| Crystal | Space group | Theory | Result |
|---|---|---|---|
| NaTl-type LiCd | - | PBEsol+D3(BJ) | cell volume (Z = 8) 269.4 Å³; volume per atom 16.83 Å³ |
| TiRuSi | #62 | PET-OMat-S (machine-learned potential) | conventional cell volume 174.8 Å³; number of atoms in the cell 12 |
| CsCdAs | #129 | DFT (r2SCAN) | unit cell volume 191.9 Å³; number of atoms in the cell 6 |
| KNaCu2Se2 | P-3m1 | hybrid DFT (HSE06) | volume of the conventional unit cell 134.4 Å³; number of atoms in the cell 6 |